First-principles data

| crystal | symmetry | method | remark | result |
|---|---|---|---|---|
| trigonal Ge3Si2C | P3m1, No. 156 | PET-MAD-S 1.6 (machine-learned potential) | - | cell volume V 107.2 Å³; number of atoms in the cell 6 |
| triclinic Cu2CdSiSeSTe2 | P1, No. 1 | HSE06 | - | cell volume V (Z = 1) 195.6 Å³ |
| Sr2Sc2O5 | C2/m | r2SCAN+rVV10 | - | cell volume V 260.6 Å³; number of formula units Z 2 |
| alpha-ThSi2-type strontium disilicide | - | PET-OMat-S (machine-learned potential) | - | cell volume V 276.5 Å³; number of atoms in the cell 12; volume per atom 23.04 Å³ |
| mixed-valence perovskite CsAuCl3 | - | r2SCAN | - | cell volume V 610.4 Å³; number of formula units Z 4 |
| rocksalt gallium arsenide | Fm-3m, No. 225 | PET-OMAD-S (machine-learned potential) | - | cell volume V (Z = 4) 149.4 Å³ |
| La2SnSe | R-3m | PET-OMat-S (machine-learned potential) | - | cell volume V (hexagonal axes, 12 atoms) 386.7 Å³ |
| SbOCl | Ama2 | r2SCAN+D4 | - | cell volume V 278.4 Å³; number of formula units Z 4 |
| tetragonal InB3N2Sb2 | P-4m2, No. 115 | PBEsol | - | cell volume V 111.6 Å³; number of atoms in the cell 8 |
| rhombohedral Sr3Sn2Se2S3 | R-3m, No. 166 | r2SCAN | - | cell volume V (hexagonal axes, Z = 3) 834.3 Å³; volume per atom 27.81 Å³ |
| hexagonal La2Ni2GeSi | P-6m2, No. 187 | SG4 | - | cell volume V 121.1 Å³; number of atoms in the cell 6; volume per atom 20.19 Å³ |
| orthorhombic Ba2Mg2AsPO | Cmcm, No. 63 | SevenNet-l3i5 (machine-learned potential) | - | cell volume V 675.2 Å³; number of formula units Z 4; volume per atom 24.11 Å³ |
| orthorhombic intermetallic YSc3Pd2 | Pmc21, No. 26 | r2SCAN | - | cell volume V (12 atoms) 260.5 Å³ |
| triclinic Na11Sb3S16 | P1, No. 1 | r2SCAN | - | cell volume V 755.7 Å³; number of atoms in the cell 30 |
| NaAg3Ti2S6 | P31m | r2SCAN+rVV10 | - | cell volume V (Z = 1) 234.6 Å³; volume per atom 19.55 Å³ |
| Ge3STe2 | P-3m1 | PET-OMAD-S (machine-learned potential) | - | cell volume V 140.1 Å³; number of atoms in the cell 6; volume per atom 23.36 Å³ |
| tetragonal In3GaSe4 (indium gallium selenide) | I-42m, No. 121 | LDA | - | cell volume V 392.4 Å³; number of formula units Z 2 |
| tetragonal In2Ga2SiTe4 | P-4, No. 81 | r2SCAN+rVV10 | - | cell volume V 562.1 Å³; number of atoms in the cell 18 |
| La3SbN2 | Pmmn | r2SCAN | - | cell volume V (12 atoms) 295.2 Å³; volume per atom 24.60 Å³ |
| monoclinic Pb3Sn2CdS6 (lead tin cadmium sulfide) | C2/m, No. 12 | PET-OMAD-S (machine-learned potential) | - | cell volume V 575.0 Å³; number of formula units Z 2; volume per atom 23.96 Å³ |
| rhombohedral Ti4MoV3C4 (titanium molybdenum vanadium carbide) | R3m, No. 160 | r2SCAN | - | cell volume V (hexagonal axes) 437.7 Å³; number of formula units Z 3; volume per atom 12.16 Å³ |
| hexagonal Nb4B2GeSe | P-6m2, No. 187 | r2SCAN | - | cell volume V (8 atoms) 120.1 Å³; volume per atom 15.01 Å³ |
| monoclinic potassium tetratitanate | C2/m, No. 12 | r2SCAN | - | cell volume V (Z = 4) 797.4 Å³; volume per atom 13.29 Å³ |
| orthorhombic Ti2NbP (titanium niobium phosphide) | Cmcm, No. 63 | MACE-MPA-0 (machine-learned potential) | - | cell volume V (Z = 4) 247.4 Å³ |
| Cs2S3 | Cmc21 | PBE+D4 | - | cell volume V (20 atoms) 683.7 Å³; volume per atom 34.19 Å³ |
| orthorhombic iron(II) oxide | Cmcm, No. 63 | r2SCAN | doubtful: the cell's symmetry or starting geometry may have kept it from a lower structure | cell volume V 89.43 Å³; number of atoms in the cell 8 |
| orthorhombic intermetallic Co3Cu2Al8 | Cmmm, No. 65 | PBEsol | - | cell volume V (26 atoms) 365.1 Å³ |
| orthorhombic RaAg2Cl6 (radium silver chloride) | Immm, No. 71 | PBEsol | - | cell volume V 473.7 Å³; number of atoms in the cell 18; volume per atom 26.31 Å³ |
| La2FeCoO6 | R-3 | HSE06 | - | cell volume V (hexagonal axes) 342.2 Å³; number of formula units Z 3 |
| orthorhombic TlCuZrS3 (thallium copper zirconium sulfide) | Cmcm, No. 63 | r2SCAN | - | cell volume V 520.8 Å³; number of formula units Z 4; volume per atom 21.70 Å³ |
| cubic AlIn3P4 (aluminum indium phosphide) | P-43m, No. 215 | PET-OMAD-S (machine-learned potential) | - | cell volume V 192.4 Å³; number of formula units Z 1 |
| B20 PdAl | - | PET-OMat-S (machine-learned potential) | - | cell volume V 117.8 Å³; number of formula units Z 4 |